DFT results

MACE-MPA-0+D3(BJ) (machine-learned potential) run on PtS2 (space group #164) (remark: doubtful: it relaxed to a cell whose proportions differ from the given one's by over 8%) finished: unit cell volume (Z = 1) = 54.80 Å³
PBEsol run on D022 VAl3 (space group #139) finished: unit cell volume (Z = 2) = 115.2 Å³
HSE06 run on ordered SnSe0.75S0.25 (space group #160) finished: unit cell volume (hexagonal axes) = 681.1 Å³, number of atoms in the cell = 24
r2SCAN+U run on Sr2NiCoO6 (space group #139) finished: unit cell volume (20 atoms) = 224.0 Å³
r2SCAN run on Cs2Tl3I5 (space group #12) finished: unit cell volume = 1007 Å³, number of formula units Z = 2
HSE06+D3 run on C10H9IN2O (space group #2) finished: unit cell volume (46 atoms) = 507.0 Å³
HSE06 run on BaAl2Ga2 (space group #139) finished: unit cell volume = 225.0 Å³, number of atoms in the cell = 10
PBEsol run on In2BC2 (space group #139) finished: unit cell volume = 133.0 Å³, number of formula units Z = 2
PET-OMAD-S (machine-learned potential) run on CsCl-type TiRu finished: unit cell volume (Z = 1) = 28.21 Å³
r2SCAN+rVV10 run on Ta5Te2S2 (space group C2/m) finished: unit cell volume = 334.1 Å³, number of formula units Z = 2
PBE run on β-Pd3Mg finished: unit cell volume = 62.43 Å³, number of formula units Z = 1
r2SCAN run on ordered Ga0.4Al0.6Sb (space group #8) finished: unit cell volume = 584.5 Å³, number of atoms in the cell = 20, volume per atom = 29.23 Å³
MACE-MPA-0 (machine-learned potential) run on Fe3Co4 (space group #139) finished: unit cell volume (14 atoms) = 162.2 Å³
LDA run on ZrPtIn5 (space group #123) finished: unit cell volume (7 atoms) = 148.2 Å³
r2SCAN+D3(BJ) run on WSBr4 (space group P-1) finished: unit cell volume = 353.0 Å³, number of formula units Z = 2
r2SCANh run on Cu16Hg7SnGe8S32 (space group #8) finished: unit cell volume (Z = 2) = 2561 Å³
PBEsol run on Fe2SnGe (space group #187) finished: unit cell volume = 186.8 Å³, number of formula units Z = 3, volume per atom = 15.57 Å³
PBEsol run on K5AuCl4 (space group C2/m) finished: unit cell volume = 630.8 Å³, number of atoms in the cell = 20
PBEsol run on NiAs-type ScTe (space group P63/mmc) finished: unit cell volume (Z = 2) = 98.16 Å³, volume per atom = 24.54 Å³
r2SCAN+rVV10 run on CdBeZn2O4 (space group #121) finished: unit cell volume = 175.5 Å³, number of formula units Z = 2
rev-vdW-DF2 run on WSnSSe3 (space group #8) finished: unit cell volume (Z = 2) = 288.0 Å³
r2SCAN run on BaAg3Sn (space group I4mm) finished: unit cell volume = 261.4 Å³, number of formula units Z = 2
PET-MAD-S 1.6 (machine-learned potential) run on ThNCl (space group P4/nmm) finished: unit cell volume = 117.2 Å³, number of formula units Z = 2
PBE run on TaPt (space group #123) finished: unit cell volume (Z = 1) = 32.88 Å³